[r²SCAN shifted to the HSE06 gap] ordered Mg₂Sn₀.₇₅Si₀.₂₅ (space group Pm3̄m): refractive index extrapolated to infinite wavelength = 3.88, ε∞ = 15.0, refractive index at 589 nm = 5.54, threshold energy for direct absorption of 1 per micrometer = 1.78 eV, computed absorption onset energy minus bandgap = 1.43 eV, threshold energy for direct absorption of 10 per micrometer = 2.25 eV
[DFT-r2SCAN] SrBa₂Ge₂ (space group R3): formation enthalpy = -0.6 eV per atom
[DFT-r2SCAN] In₄Pt₃RhSr₂ (space group P4̄m2): formation enthalpy = -0.7 eV per atom
[DFT-r2SCAN] CaRh2P2 (space group P-3m1): main component Vzz of the EFG tensor at Ca = -0.28 ×10²¹ V/m², Ca-site field-gradient asymmetry parameter = 0.00, Ca quadrupolar coupling constant CQ (absolute value) = 0.280 MHz, maximum calcium nuclear quadrupole resonance (NQR) frequency = 0.060 MHz, main component Vzz of the EFG tensor at Rh = 1.59 ×10²¹ V/m², Rh-site field-gradient asymmetry parameter = 0.00
[r²SCAN+rVV10] cadmium sulfide (space group P6₃mc), (213̄0) surface plane, outermost layer CdS, subsurface CdS: occupied surface-state energy referenced to the valence band top = 1.04 eV, isotropic surface stress f (tensile positive) = 0.1 N/m
[r²SCAN+U] Mn₄SrF₁₂ (space group Im3̄m): CIE L* = 45, a* coordinate in CIELAB color space = 52, b* = 75, chroma C* = 91
[DFT-r2SCAN] Zn₈La₃ (space group Immm): shear modulus of elasticity = 25.2 GPa, modulus of elasticity in tension = 66.9 GPa, transverse contraction ratio = 0.33, calculated density = 6.54 g/cm3, bulk modulus B = 64.8 GPa, universal anisotropy index (5G_V/GR + KV/KR − 6) = 0.42
[r²SCAN+rVV10] RbSrSb (space group Pnma): energy above the convex hull = 0.0 meV/atom, cohesion energy = 2.84 eV per atom, calculated density = 3.95 g/cm3, DFT+SOC formation energy = -0.981 eV per atom
[DFT-r2SCAN] Al₃IrLa₂ (space group R3̄m): Im ε_inter at ħω = 3 eV = 14, Im ε_inter at ħω = 5 eV = 7.7
[r²SCAN+U+rVV10] MnICl3 (space group P21/c): computed Eg^SOC = 0.00 eV
[DFT-r2SCAN] AlZn₇Ba₂ (space group P4̄m2): bulk modulus B = 45 GPa
[r²SCAN+rVV10] VCr₂Na₂Te₆ (space group C2/m): intraband plasma frequency = 2.12 eV, rms Fermi velocity ⟨v_F²⟩^(1/2) = 4.22 ×10⁵ m/s, ρλ = 50.9 ×10⁻¹⁶ Ω m², min. plasma freq. = 0.44 eV, plasma frequency along the direction where it is highest = 2.75 eV, product of resistivity and electron mean free path along the most favourable axis = 31.6 ×10⁻¹⁶ Ω m²